Simulation summary

* In₄GaAsSb₄ (space group R3m, No. 160): optB88-vdW (remark: doubtful: it includes the strain energy of another functional's geometry) E_f -0.1 eV atom⁻¹
* NbV₂Ga (space group P4/mmm, No. 123): DFT-r2SCAN E_f -0.2 eV atom⁻¹
* Nb₂SbO₆ (space group C2/c, No. 15): DFT-r2SCAN E_f -2.5 eV atom⁻¹
* YCu3Pd4O12 (space group Im-3): r²SCAN+U E_f -1.1 eV atom⁻¹
* Pd₃CuIn (space group C2/c, No. 15): DFT-PBEsol E_f -0.3 eV atom⁻¹
* TlLaSe₂ (space group R-3m, No. 166): r²SCAN+rVV10 E_f -1.6 eV atom⁻¹
* NaTiVF₆ (space group C2/c, No. 15): r²SCAN+U E_f -3.3 eV atom⁻¹
* AgPdIO₆ (space group P-31c, No. 163): DFT-r2SCAN E_f -0.3 eV atom⁻¹
* NaSr₂IO₆ (space group P2₁/c, No. 14): DFT-r2SCAN E_f -2.0 eV atom⁻¹
* Cs₄Na₄PoTe₃ (space group I4mm, No. 107): DFT-r2SCAN E_f -1.2 eV atom⁻¹
* LaIrSi (space group P4/nmm, No. 129): DFT-r2SCAN E_f -1.0 eV atom⁻¹
* Pb₂SnSTe₂ (space group P3m1, No. 156): DFT-HSE06 E_f -0.4 eV atom⁻¹